DFT results

Ca<sub>5</sub>PtAu<sub>4</sub> (space group No. 123); r²SCAN; conventional cell volume (Z = 1): 229.2 Å³
PtOS (space group No. 65); GGA-PBEsol; cell volume (12 atoms): 171.7 Å³
Sr<sub>2</sub>IrSnN<sub>2</sub> (space group No. 47); r2SCAN+rVV10; volume of the unit cell: 117.0 Å³; number of formula units Z: 1
Mg<sub>2</sub>Zn<sub>3</sub>S<sub>5</sub> (space group No. 119); PBEsol+D3(BJ); unit-cell volume: 401.7 Å³; number of formula units Z: 2
Pb3ZnS3Te (space group Pm); LDA; unit cell volume: 238.2 Å³; number of formula units Z: 1
Rb<sub>2</sub>ZnCoCl<sub>6</sub> (space group No. 164); GGA-PBEsol; unit cell volume (Z = 1): 245.9 Å³
D022 HfAl<sub>3</sub>; GGA-PBE; conventional cell volume: 138.8 Å³; number of atoms in the cell: 8
Hg2SeTe (space group R3m); GGA-PBE; cell volume (hexagonal axes): 405.0 Å³; number of formula units Z: 3